layer of sphalerite-structure GaN 30 micrometres thick containing 2 × 10¹⁵ dopants per cubic centimetre by Golden-rule ionisation rates on PBE orbitals with energies corrected to HSE06 → hole impact ionization threshold energy 4.15 eV
20 µm of 3C-C, doped to 5e15 cm⁻³ by Golden-rule ionisation rates on PBE orbitals with energies corrected to HSE06 → hole impact ionization threshold energy 7.74 eV